Crystal  Symmetry  Case  Theory  Result
RbK(OH)Br  P21/m, monoclinic  -  r2SCAN+rVV10  cell volume per atom 23.9 Å^3/atom
MgTlBi  Pnma, orthorhombic  -  r2SCAN+rVV10  Vzz(Mg) 0.22 ×10²¹ V/m²; ηQ(Mg) 0.56; absolute value of the nuclear quadrupole coupling constant of magnesium 1.06 MHz; highest Mg NQR frequency 0.300 MHz; Vzz(Tl) -2.10 ×10²¹ V/m²; ηQ(Tl) 0.49
NaZnP  P4/nmm  holes  HSE06 + spin-orbit coupling  Seebeck coefficient (1e+18 cm⁻³ doping, 300 K) 576 uV/K; Seebeck coefficient (1e+19 cm⁻³ doping, 300 K) 379 uV/K; Seebeck coefficient (1e+20 cm⁻³ doping, 300 K) 194 uV/K; Seebeck coefficient (1e+21 cm⁻³ doping, 300 K) 65 uV/K
Bi2Se2S  Pnma, orthorhombic  sulfur-site fluorine, optimal growth conditions for forming the defect  r2SCAN+rVV10 with HSE06 band edges  defect formation energy of the +1 charge state for EF at the valence band edge -0.66 eV; defect formation energy of the -1 charge state for EF at the valence band edge 2.16 eV
Ca3MgAl3Ge2  P-62m  -  r²SCAN  mean Bader charge on calcium atoms 1.32 e; mean Bader charge on magnesium atoms 1.30 e; mean Bader charge on aluminum atoms -0.42 e; mean Bader charge on germanium atoms -2.00 e
ordered Ta3Mo0.5W1.5  Amm2, orthorhombic  -  PET-MAD-S 1.6 (machine-learned potential)  lowest q = 0 optical phonon frequency ν_opt (minus sign if imaginary) 81.95 cm^-1
Cr6CoAl  P4/mmm  -  SevenNet-l3i5 (machine-learned potential)  second-order elastic constant C44 6.42 GPa; Hill-averaged Poisson ratio 0.463; longitudinal acoustic velocity (polycrystalline average) 5.490 km s⁻¹; transverse acoustic velocity vT in polycrystalline form 1.443 km s⁻¹; Debye temperature (elastic) 212.8 K
ScRuP  Pnma  -  r²SCAN  Re εr at 633 nm wavelength 8.2; optical dielectric constant (imaginary part, 633 nm) 20